DFT results

At the DFT (LDA) level, Ru₃Rh intermetallic (Pmm2) shows a unit-cell volume of 52.68 Å³ and a number of formula units Z of 1.
At the DFT-HSE06 level, NaCa2AgSb2 (Pmn21) shows a unit-cell volume of 322.1 Å³ and a number of formula units Z of 2.
According to DFT-PBE, niobium vanadium oxide (NbVO₄) (Cmmm) has a unit-cell volume of 133.8 Å³, a number of formula units Z of 2 and a volume per atom of 11.15 Å³.
At the DFT-r2SCAN level, BeCO₃ (beryllium carbonate) (Pma2) shows a unit-cell volume (Z = 4) of 204.2 Å³ and a volume per atom of 10.21 Å³.
According to r²SCANh, Ba₁₅CaTe₈O₄₀ (P1) has a unit-cell volume (64 atoms) of 999.0 Å³ and a volume per atom of 15.61 Å³.
According to DFT-r2SCAN, zirconium titanium silicide (ZrTiSi) (Ima2) has a unit-cell volume of 210.0 Å³ and a number of formula units Z of 4.
At the AM05 level, In₄P₃As (Amm2) shows a unit-cell volume of 426.6 Å³ and a number of formula units Z of 2.
According to DFT-r2SCAN, MgGa2O2 (P-3m1) has a unit-cell volume (60 atoms) of 731.4 Å³.
According to r²SCAN+rVV10, 2H-WTe2 (P63/mmc) has a unit-cell volume of 155.0 Å³ and a number of formula units Z of 2.
According to DFT-r2SCAN, SrLaCuRuO₆ (Pc) has a unit-cell volume (Z = 2) of 245.6 Å³.
According to r²SCAN+rVV10, C17H13ClO2 (P21) has a unit-cell volume (66 atoms) of 652.1 Å³.
According to SevenNet-0 (machine-learned potential), BaCa₂MgSi₂O₈ (P3̄m1) has a unit-cell volume (Z = 1) of 179.5 Å³.
According to r²SCAN+rVV10, SmSI-type hafnium nitride chloride has a unit-cell volume (hexagonal axes) of 304.6 Å³ and a number of formula units Z of 6.
At the DFT-r2SCAN level, Cs₂NaAsBr₅Cl (I4mm) shows a unit-cell volume of 669.6 Å³, a number of formula units Z of 2 and a volume per atom of 33.48 Å³.
According to r²SCAN+rVV10, double perovskite Ba₂MgTeO₆ has a unit-cell volume (40 atoms) of 532.8 Å³.
At the PET-OMAD-S (machine-learned potential) level, Ga₂NP (Cm) shows a unit-cell volume (Z = 4) of 245.8 Å³.